Computed values

Cr₂Co₃Ir₃ [P6̄m2]; r2SCAN; electric field gradient (EFG) V_zz at cobalt nuclei: -1.91 ×10²¹ V/m²; EFG asymmetry (Co): 0.51; abs(C_Q) for Co: 19.4 MHz; maximum cobalt nuclear quadrupole resonance (NQR) frequency: 4.05 MHz
KSeO₃F [P3̄m1]; r2SCAN; electric field gradient (EFG) V_zz at selenium nuclei: 20.2 ×10²¹ V/m²; EFG asymmetry (Se): 0.00; electric field gradient (EFG) V_zz at oxygen nuclei: 18.1 ×10²¹ V/m²; EFG asymmetry (O): 0.23; abs(C_Q) for O: 11.2 MHz; maximum oxygen nuclear quadrupole resonance (NQR) frequency: 3.32 MHz
LiCa3PtO6 [R-3c]; r2SCAN; electric field gradient (EFG) V_zz at lithium nuclei: -0.01 ×10²¹ V/m²; electric field gradient (EFG) V_zz at calcium nuclei: -1.47 ×10²¹ V/m²; EFG asymmetry (Ca): 0.32; abs(C_Q) for Ca: 1.45 MHz; maximum calcium nuclear quadrupole resonance (NQR) frequency: 0.308 MHz; electric field gradient (EFG) V_zz at oxygen nuclei: 10.3 ×10²¹ V/m²
Tl2O3 [Ia-3]; r2SCAN; electric field gradient (EFG) V_zz at oxygen nuclei: 2.91 ×10²¹ V/m²; EFG asymmetry (O): 0.69; abs(C_Q) for O: 1.80 MHz; maximum oxygen nuclear quadrupole resonance (NQR) frequency: 0.501 MHz
CsCdH [Cmcm]; r2SCAN+rVV10; electric field gradient (EFG) V_zz at hydrogen nuclei: 0.33 ×10²¹ V/m²; EFG asymmetry (H): 0.10; abs(C_Q) for H: 0.023 MHz; maximum hydrogen nuclear quadrupole resonance (NQR) frequency: 0.018 MHz
C13H13NO3S [P-1]; r2SCAN+rVV10; electric field gradient (EFG) V_zz at nitrogen nuclei: -10.2 ×10²¹ V/m²; EFG asymmetry (N): 0.35; abs(C_Q) for N: 5.02 MHz; maximum nitrogen nuclear quadrupole resonance (NQR) frequency: 4.20 MHz; electric field gradient (EFG) V_zz at sulfur nuclei: 3.89 ×10²¹ V/m²; EFG asymmetry (S): 0.35
Mn₂FeGe [P4/mmm]; r2SCAN; electric field gradient (EFG) V_zz at manganese nuclei: -5.18 ×10²¹ V/m²; EFG asymmetry (Mn): 0.17; abs(C_Q) for Mn: 41.3 MHz; maximum manganese nuclear quadrupole resonance (NQR) frequency: 12.3 MHz; electric field gradient (EFG) V_zz at iron nuclei: -4.75 ×10²¹ V/m²; EFG asymmetry (Fe): 0.35
BaAlBi2 [P4/nmm]; r2SCAN+rVV10; electric field gradient (EFG) V_zz at barium nuclei: 7.39 ×10²¹ V/m²; EFG asymmetry (Ba): 0.00; abs(C_Q) for Ba: 42.2 MHz; maximum barium nuclear quadrupole resonance (NQR) frequency: 21.1 MHz; electric field gradient (EFG) V_zz at aluminum nuclei: -2.36 ×10²¹ V/m²; EFG asymmetry (Al): 0.00
RbHgSbCl₆ [P312]; r2SCAN+rVV10; electric field gradient (EFG) V_zz at rubidium nuclei: -0.77 ×10²¹ V/m²; EFG asymmetry (Rb): 0.00; abs(C_Q) for Rb: 2.48 MHz; maximum rubidium nuclear quadrupole resonance (NQR) frequency: 1.24 MHz; electric field gradient (EFG) V_zz at antimony nuclei: 0.067 ×10²¹ V/m²; EFG asymmetry (Sb): 0.00
TiRu₃Be₈ [P3m1]; r2SCAN; electric field gradient (EFG) V_zz at titanium nuclei: -1.58 ×10²¹ V/m²; EFG asymmetry (Ti): 0.00; abs(C_Q) for Ti: 9.42 MHz; maximum titanium nuclear quadrupole resonance (NQR) frequency: 2.02 MHz
Ba3InAs3 [Pnma]; r2SCAN+rVV10; electric field gradient (EFG) V_zz at indium nuclei: -5.52 ×10²¹ V/m²; EFG asymmetry (In): 0.42; abs(C_Q) for In: 103 MHz; maximum indium nuclear quadrupole resonance (NQR) frequency: 16.9 MHz
CrSe₂ [P3̄m1]; r2SCAN+rVV10; electric field gradient (EFG) V_zz at chromium nuclei: -1.03 ×10²¹ V/m²; EFG asymmetry (Cr): 0.00; abs(C_Q) for Cr: 3.75 MHz; maximum chromium nuclear quadrupole resonance (NQR) frequency: 1.87 MHz; electric field gradient (EFG) V_zz at selenium nuclei: -3.25 ×10²¹ V/m²; EFG asymmetry (Se): 0.00
C16H18N4O2 [P-1]; r2SCAN+rVV10; electric field gradient (EFG) V_zz at oxygen nuclei: -14.3 ×10²¹ V/m²; EFG asymmetry (O): 0.36; abs(C_Q) for O: 8.87 MHz; maximum oxygen nuclear quadrupole resonance (NQR) frequency: 2.60 MHz
La₃Ga₅SiO₁₄ [P3]; r2SCAN; electric field gradient (EFG) V_zz at lanthanum nuclei: -12.6 ×10²¹ V/m²; EFG asymmetry (La): 0.39; abs(C_Q) for La: 62.8 MHz; maximum lanthanum nuclear quadrupole resonance (NQR) frequency: 13.3 MHz; electric field gradient (EFG) V_zz at silicon nuclei: -2.15 ×10²¹ V/m²; EFG asymmetry (Si): 0.00
Sc₈IrCu₂ [C2/m]; r2SCAN; electric field gradient (EFG) V_zz at copper nuclei: -4.15 ×10²¹ V/m²; EFG asymmetry (Cu): 0.48; abs(C_Q) for Cu: 22.1 MHz; maximum copper nuclear quadrupole resonance (NQR) frequency: 11.4 MHz
RbErP₂O₇ [P2₁/c]; r2SCAN; electric field gradient (EFG) V_zz at rubidium nuclei: -3.35 ×10²¹ V/m²; EFG asymmetry (Rb): 0.13; abs(C_Q) for Rb: 10.8 MHz; maximum rubidium nuclear quadrupole resonance (NQR) frequency: 5.42 MHz
Ca₈Pd₂Bi [C2/m]; r2SCAN; electric field gradient (EFG) V_zz at palladium nuclei: -3.33 ×10²¹ V/m²; EFG asymmetry (Pd): 0.26; abs(C_Q) for Pd: 53.1 MHz; maximum palladium nuclear quadrupole resonance (NQR) frequency: 15.7 MHz; electric field gradient (EFG) V_zz at bismuth nuclei: 31.6 ×10²¹ V/m²; EFG asymmetry (Bi): 0.52
BaCuTiS₃ [Cmcm]; r2SCAN; electric field gradient (EFG) V_zz at barium nuclei: 4.83 ×10²¹ V/m²; EFG asymmetry (Ba): 0.40; abs(C_Q) for Ba: 27.5 MHz; maximum barium nuclear quadrupole resonance (NQR) frequency: 14.1 MHz; electric field gradient (EFG) V_zz at copper nuclei: 0.30 ×10²¹ V/m²; EFG asymmetry (Cu): 0.21
Zr₂Zn₃Sn [Fmmm]; r2SCAN; electric field gradient (EFG) V_zz at tin nuclei: 5.01 ×10²¹ V/m²; EFG asymmetry (Sn): 0.04
Ba₂UO₄ [Pbam]; r2SCAN+U; electric field gradient (EFG) V_zz at barium nuclei: -12.2 ×10²¹ V/m²; EFG asymmetry (Ba): 0.12; abs(C_Q) for Ba: 69.4 MHz; maximum barium nuclear quadrupole resonance (NQR) frequency: 34.8 MHz
V₆CN₃ [R3]; r2SCAN; electric field gradient (EFG) V_zz at carbon nuclei: 0.20 ×10²¹ V/m²; EFG asymmetry (C): 0.00
Rb₂CeSb₂O₆ [C2/m]; r2SCAN+rVV10; electric field gradient (EFG) V_zz at rubidium nuclei: 3.42 ×10²¹ V/m²; EFG asymmetry (Rb): 0.05; abs(C_Q) for Rb: 11.0 MHz; maximum rubidium nuclear quadrupole resonance (NQR) frequency: 5.52 MHz; electric field gradient (EFG) V_zz at cerium nuclei: 2.81 ×10²¹ V/m²; EFG asymmetry (Ce): 0.18
TaMnIrPt [Pmmm]; r2SCAN; electric field gradient (EFG) V_zz at manganese nuclei: -1.54 ×10²¹ V/m²; EFG asymmetry (Mn): 0.98
Ti₈Cu₃Ag [P4/mmm]; r2SCAN; electric field gradient (EFG) V_zz at silver nuclei: -4.84 ×10²¹ V/m²; EFG asymmetry (Ag): 0.00